Calculated properties

With r2SCAN, we obtain for Ta2Mn21C6 (tantalum manganese carbide) (space group Fmm2) a Bader partial charge averaged over Ta sites of 0.90 e, a Bader partial charge averaged over Mn sites of 0.34 e and a Bader partial charge averaged over C sites of -1.47 e.
Calculations on Y3CBiN (space group P-3m1) with r2SCAN yield a Bader partial charge averaged over Y sites of 1.75 e, a Bader partial charge averaged over C sites of -2.22 e, a Bader partial charge averaged over Bi sites of -0.99 e and a Bader partial charge averaged over N sites of -2.04 e.
With r2SCAN+U+rVV10, we obtain for K2WBr4Cl2 (space group C2/m) a Bader partial charge averaged over K sites of 0.88 e, a Bader partial charge averaged over W sites of 1.94 e, a Bader partial charge averaged over Br sites of -0.60 e and a Bader partial charge averaged over Cl sites of -0.64 e.
With r2SCAN+rVV10, we obtain for Ba2PH (space group P21/c) a Bader partial charge averaged over Ba sites of 1.32 e, a Bader partial charge averaged over P sites of -1.89 e and a Bader partial charge averaged over H sites of -0.75 e.
With r2SCAN+rVV10, we obtain for C29H20CoN2O3P (space group C2) a Bader partial charge averaged over N sites of -1.40 e, a Bader partial charge averaged over H sites of 0.07 e, a Bader partial charge averaged over Co sites of 0.78 e, a Bader partial charge averaged over C sites of 0.05 e, a Bader partial charge averaged over P sites of 2.82 e and a Bader partial charge averaged over O sites of -1.21 e.
With r2SCAN+rVV10, we obtain for Rb2BaCdSb2 (rubidium barium cadmium antimonide) (space group Pmc21) a Bader partial charge averaged over Rb sites of 0.70 e, a Bader partial charge averaged over Ba sites of 1.28 e, a Bader partial charge averaged over Cd sites of 0.16 e and a Bader partial charge averaged over Sb sites of -1.42 e.
With r2SCAN, we obtain for Sr3Cu2Al9 (space group Immm) a Bader partial charge averaged over Sr sites of 1.26 e, a Bader partial charge averaged over Cu sites of -1.20 e and a Bader partial charge averaged over Al sites of -0.15 e.
With r2SCAN, we obtain for Al2Te2O7 (space group C2/c) a Bader partial charge averaged over Al sites of 2.59 e, a Bader partial charge averaged over Te sites of 2.49 e and a Bader partial charge averaged over O sites of -1.45 e.